Simulation summary

Q: What does ensemble Monte Carlo (on r2SCAN's valleys corrected by HSE06) give for ordered Ge0.5Si0.5S2 (space group No. 82)?
A: The fall of the electrons' velocity between the field of its maximum and twice that field is 13 %, the maximum drift velocity of electrons is 0.88 10⁷ cm/s, the field at which electrons reach 90% of their maximum velocity is 240 kV/cm, the electron mobility along the field by Monte Carlo is 72 cm²/(V s), the mean energy of electrons at 100 kV/cm is 0.054 eV and the mean velocity of electrons over their first 50 nm at 100 kV/cm is 0.499 10⁷ cm/s.

Task: estimate the ensemble Monte Carlo (on r2SCAN's valleys corrected by HSE06) result for lithium indium phosphide (LiInP2) (space group No. 113).
Answer: fall of the electrons' velocity between the field of its maximum and twice that field 11 %, maximum drift velocity of electrons 0.91 10⁷ cm/s, field at which electrons reach 90% of their maximum velocity 80 kV/cm, electron mobility along the field by Monte Carlo 220 cm²/(V s), mean energy of electrons at 100 kV/cm 0.104 eV and mean velocity of electrons over their first 50 nm at 100 kV/cm 0.90 10⁷ cm/s

Q: What does ensemble Monte Carlo (on r2SCAN's valleys corrected by HSE06) give for zinc-blende MgSe (space group F-43m)?
A: The fall of the electrons' velocity between the field of its maximum and twice that field is 17 %, the maximum drift velocity of electrons is 1.74 10⁷ cm/s, the field at which electrons reach 90% of their maximum velocity is 71 kV/cm, the electron mobility along the field by Monte Carlo is 360 cm²/(V s), the mean energy of electrons at 100 kV/cm is 0.367 eV and the mean velocity of electrons over their first 50 nm at 100 kV/cm is 1.75 10⁷ cm/s.